{"formula": "CdInGeAs3", "sg": "Cm", "xc": "r2SCAN+rVV10", "total magnetic moment [μB per formula unit]": 0.00}
{"formula": "MnBiNaSe3", "sg": "P2_1/m", "xc": "r2SCAN+rVV10", "net moment per formula unit [μB]": 0.00}
{"formula": "Gd2Fe15Al2", "sg": "R-3m", "xc": "PBE+U", "remark": "another spin order may be lower", "magnetic moment [μB per formula unit]": 14.04}
{"formula": "BiCe3O4", "sg": "P4/mmm", "xc": "revTPSS", "remark": "the magnetic order is undecided", "net moment per formula unit [μB]": 1.6}
{"formula": "Si2Te", "sg": "Pmmn", "xc": "vdW-DF-cx", "net magnetic moment per formula unit [μB]": 0.00}
{"formula": "Ga4Cu3Se8", "sg": "P1", "xc": "r2SCAN+rVV10", "total magnetic moment [μB/formula unit]": 0.00}
{"formula": "Lu2Li2NaCsO5", "sg": "Cmcm", "xc": "HSE06", "total magnetic moment [μB/formula unit]": 0.00}
{"formula": "Ta2HSe4", "sg": "R3m", "xc": "PBE", "total spin moment per formula unit [μB]": 0.00}
{"formula": "FeHfGe", "sg": "P-62m", "xc": "LDA", "remark": "other calculations of this phase find no net moment", "net moment per formula unit [μB]": 0.59}
{"formula": "Pb2Pt", "sg": "Fm-3m", "xc": "r2SCAN+rVV10", "net magnetic moment [μB/formula unit]": 0.00}
{"formula": "MnSe (manganese(II) selenide)", "sg": "Cmcm", "xc": "PBEsol", "remark": "not the ground state; doubtful: it relaxed to a cell whose proportions differ from the given one's by over 8%", "magnetic moment [μB/formula unit]": 3.94}
{"formula": "Li2PtSn", "sg": "F-43m", "xc": "PBE", "magnetic moment per formula unit [μB]": 0.00}
{"formula": "Pa2OsSe", "sg": "R-3m", "xc": "r2SCAN", "net moment [μB per formula unit]": 0.00}
{"formula": "Ti4Al2Bi", "sg": "P4/mmm", "xc": "r2SCAN", "total spin moment per formula unit [μB]": 0.4}
{"formula": "AgTaO3 (silver tantalate)", "sg": "R-3c", "xc": "r2SCANh", "total spin moment per formula unit [μB]": 0.00}
{"formula": "ErPdB4", "sg": "Imma", "xc": "r2SCAN", "remark": "4f moments left out", "net moment per formula unit [μB]": 0.00}